Q: What does HSE06 with spin-orbit coupling where it matters, averaged at 300 K, over all directions give for BeCa2F4H2 (I-42m)?
A: The avg. mh* at the HSE06 level is 1.93 mₑ.